{"compound": "NaMg₂AlSeS₃", "space_group": "Cm, No. 8", "method": "DFT-PBEsol", "unit cell volume [Å³]": 372.3, "number of atoms in the cell": 16, "volume per atom [Å³]": 23.27}
{"compound": "Ag₃NbTeS₃", "space_group": "R3m, No. 160", "method": "PET-OMAD-S (machine-learned potential)", "cell volume (hexagonal axes, 24 atoms) [Å³]": 649.9}